Crystal; Space group; Case; Theory; Result
AuGe₂LaPd; P4/nmm, no. 129; -; r2SCAN; bulk modulus B_0 111 GPa
Ga₂La₃Sr; Pmc2₁, no. 26; -; r2SCAN; ΔH_f -0.45 eV/atom
Pt₂S₅SeTi; Cm, no. 8; -; HSE06+D3(BJ); calculated E_g 1.32 eV
Ba3P3O10Cl; Pca21; -; B3LYP; calculated E_g^dir 7.17 eV
HfSe₃TeZr; C2/m, no. 12; atomically thin sheet, 1 ML; HSE06+D3; cleaving energy 0.24 J/m2
C₃FLa₂NaO₉; P6̄m2, no. 187; -; r2SCAN; calculated E_g^dir 4.27 eV
Sb₃Se₂TeY₆; C2/m, no. 12; -; OFR2; calculated E_g 0.00 eV
H-LaBO3; P21/m; at 300 K; r2SCAN; "lattice thermal conductivity κ_L 2.4 W/m-K; isotopically pure lattice thermal conductivity 2.5 W/m-K; lattice thermal conductivity at a grain size of 100 nm 2.0 W/m-K; lattice thermal diffusivity 1.1 mm²/s; C_V/V 2.17 MJ/(m³ K); anharmonic linewidth/frequency (heat-capacity-weighted, %) 5.7"